Computed values

r2SCAN + spin-orbit coupling gives Hf2MnZn6 (space group P-3m1) a MAE density of -1.33 MJ/m³ and a magnetocrystalline anisotropy energy of -1.2 meV per magnetic atom.
r2SCAN + spin-orbit coupling gives Fr2LiMn3F12 (space group R-3) a MAE density of -0.75 MJ/m³, a magnetocrystalline anisotropy energy of -0.44 meV per magnetic atom and a total spin magnetisation (μ₀M_spin) of 0.50 T.